[r2SCAN, with independent particles] barium bismuth antimonide (BaBiSb) (P21/m): optical constant k of the film at 365 nm = 2.26, film refractive index at 365 nm = 2.42
[r2SCAN with the gap of HSE06, with independent particles] scandium titanium oxide (Sc2Ti3O9) (C2/c): optical constant k of the film at 365 nm = 0.00, film refractive index at 365 nm = 2.48
[r2SCAN, with independent particles] LaAl2Si2 (P-3m1): optical constant k of the film at 365 nm = 2.71, film refractive index at 365 nm = 3.24
[r2SCAN+rVV10 with the gap of HSE06, with independent particles] Fe2RuTe3Se3 (P212121): optical constant k of the film at 365 nm = 2.15, film refractive index at 365 nm = 4.35
[r2SCAN, with independent particles] Y6CdTl5 intermetallic (Cmmm): optical constant k of the film at 365 nm = 2.55, film refractive index at 365 nm = 1.61
[r2SCAN+rVV10 with the gap of HSE06, with independent particles] CrO(PO4) (P4/n): optical constant k of the film at 365 nm = 0.08, film refractive index at 365 nm = 2.40
[r2SCAN, with independent particles] scandium tantalum nitride (Sc3TaN4) (Cmmm): optical constant k of the film at 365 nm = 0.71, film refractive index at 365 nm = 2.31